Calculated properties

We ran MACE-MPA-0 (machine-learned potential) on TaVN2 [Pmm2, orthorhombic] and found that its bulk modulus is 314 GPa.
When Pd3Te4 [C2/m, monoclinic] is calculated with r²SCAN, the bulk modulus is 78 GPa.
When Sc2TiS4 [Cmmm, orthorhombic] is calculated with HSE, the bulk modulus is 82 GPa.
We ran r²SCAN on BaMgAu2Al [I-4m2] and found that its bulk modulus is 53 GPa.
When CaIn2 [P63/mmc, hexagonal] is calculated with r²SCAN, the bulk modulus is 45 GPa.
We ran r²SCAN on Ta8Ni3Al13 [R-3m, rhombohedral] and found that its bulk modulus is 179 GPa.
We ran r²SCAN on AgHf3Ti6S18 [P-3m1] and found that its bulk modulus is 34 GPa.
When Cs3In2Br9 [P63/mmc, hexagonal] is calculated with r²SCAN+rVV10, the bulk modulus is 15 GPa.